First-principles data

| compound | symmetry | functional | result |
|---|---|---|---|
| CoRh2Pt8 intermetallic | C2/m, #12 | r²SCAN+SOC | magnetic anisotropy energy density 1.61 MJ/m³; MCA energy 1.6 meV per magnetic atom; magnetic anisotropy field HK 8.6 T; magnetic hardness parameter κ 3.03; theoretical limit of the magnetic energy product (BH)_max 44 kJ/m³; spin part of the magnetisation 0.47 T |
| Cr2CoB2 | Immm | r²SCAN+SOC | magnetic anisotropy energy density 0.39 MJ/m³; MCA energy 0.053 meV per magnetic atom |